First-principles data

Ta5Zr (Cmmm) by r2SCAN => unit-cell volume 225.4 Å³, number of formula units Z 2, volume per atom 18.78 Å³
Cd4SeTe3 (P3m1) by PBEsol => unit cell volume (8 atoms) 262.1 Å³
AlInN5Sc3 (R3m) by PET-OMat-S+D3(BJ) (machine-learned potential) => conventional cell volume (hexagonal axes) 327.7 Å³, number of formula units Z 3, volume per atom 10.92 Å³
As2SeTe2 (R-3m) by optB86b-vdW => unit cell volume (hexagonal axes) 398.4 Å³, number of atoms in the cell 15
MoO4Rb2 (C2/m) by r2SCAN => volume of the unit cell 567.0 Å³, number of formula units Z 4
full-Heusler Co2FeGa by r2SCAN => unit cell volume (Z = 4) 182.1 Å³
Fe4S5Zn (P4/n) by r2SCAN => unit cell volume (20 atoms) 400.8 Å³, volume per atom 20.04 Å³
HgZr5 (P4/mmm) by MACE-MPA-0 (machine-learned potential) => cell volume 136.7 Å³, number of formula units Z 1